1. WCrB2 (space group Amm2): HISS volume of the conventional unit cell (Z = 2) 73.05 Å³, volume per atom 9.132 Å³
2. orthorhombic MgPbBaF₆ (space group No. 63): SevenNet-0 (machine-learned potential) volume of the conventional unit cell 540.8 Å³, number of atoms in the cell 36
3. HgInPTe (space group R3m): PET-OMat-S (machine-learned potential) volume of the conventional unit cell (hexagonal axes) 374.2 Å³, number of formula units Z 3
4. monoclinic VBaCsS₄ (space group No. 11): DFT (PBE) volume of the conventional unit cell 457.1 Å³, number of atoms in the cell 14
5. PbTaNbV2O11 (space group R3m): OFR2 volume of the conventional unit cell (hexagonal axes) 722.6 Å³, number of formula units Z 3
6. tetragonal Pt₆TiZn (space group No. 123): DFT (PBEsol) volume of the conventional unit cell (8 atoms) 117.1 Å³
7. PbZrO3 (space group R-3c): revTPSS volume of the conventional unit cell (hexagonal axes) 423.4 Å³, number of atoms in the cell 30
8. hexagonal Bi₂CoTm₆ (space group No. 189): DFT (PBEsol) volume of the conventional unit cell (9 atoms) 228.0 Å³
9. hexagonal TaLiO₂ (space group No. 194): r2SCAN meta-GGA volume of the conventional unit cell 75.84 Å³, number of atoms in the cell 8
10. trigonal Pt₂TaSe₃Te₃ (space group No. 156): rev-vdW-DF2 volume of the conventional unit cell 217.4 Å³, number of formula units Z 1
11. Ti3Au (space group I4/mmm): r2SCAN meta-GGA volume of the conventional unit cell 133.4 Å³, number of formula units Z 2
12. tetragonal Ir₄VGe₃ (space group No. 139): DFT (PBEsol) volume of the conventional unit cell 225.8 Å³, number of atoms in the cell 16, volume per atom 14.11 Å³
13. monoclinic GaLiGe₂Si₅As₂ (space group No. 11): r²SCAN+rVV10 volume of the conventional unit cell 454.7 Å³, number of formula units Z 2
14. cubic RuNb₂Ta (space group No. 216): rMS-RPBEl volume of the conventional unit cell 264.2 Å³, number of formula units Z 4
15. rhombohedral Pt₃B₂ (space group No. 167): vdW-DF-C09 volume of the conventional unit cell (hexagonal axes, Z = 6) 366.0 Å³, volume per atom 12.20 Å³
16. Ca2MoCuN2 (space group Pmmm): r2SCAN meta-GGA volume of the conventional unit cell 98.74 Å³, number of formula units Z 1, volume per atom 16.46 Å³
17. LaHf3N5 (space group Cm): DFT (PBEsol) volume of the conventional unit cell 252.5 Å³, number of atoms in the cell 18, volume per atom 14.03 Å³
18. TiCo4Ge3 (space group I4/mmm): r2SCAN meta-GGA volume of the conventional unit cell (Z = 2) 195.1 Å³
19. monoclinic manganese sesquioxide (space group No. 15): r²SCAN+U+rVV10 volume of the conventional unit cell 205.2 Å³, number of formula units Z 4, volume per atom 10.26 Å³
20. orthorhombic W₂Ta₃N₅ (space group No. 38): DFT-LDA volume of the conventional unit cell (Z = 2) 204.0 Å³
21. orthorhombic NiHgO (space group No. 65): r2SCAN meta-GGA volume of the conventional unit cell 91.38 Å³, number of formula units Z 2, volume per atom 15.23 Å³
22. ilmenite sodium bismuthate(V): r2SCAN meta-GGA volume of the conventional unit cell (hexagonal axes) 429.6 Å³, number of atoms in the cell 30, volume per atom 14.32 Å³
23. CdHg2Zn2Se5 (space group R3m): SevenNet-l3i5 (machine-learned potential) volume of the conventional unit cell (hexagonal axes, 30 atoms) 832.1 Å³, volume per atom 27.74 Å³
24. tetragonal TiZrBa₂O₆ (space group No. 123): r²SCANh volume of the conventional unit cell (10 atoms) 137.4 Å³